According to HSE06, holes in Li3NdSb2 in P-3m1 has a thermoelectric power (TEP) at 600 K with doping of 1e+18 per cubic centimetre of -7 uV/K, a thermoelectric power (TEP) at 600 K with doping of 1e+19 per cubic centimetre of 59 uV/K and a thermoelectric power (TEP) at 600 K with doping of 1e+20 per cubic centimetre of 102 uV/K.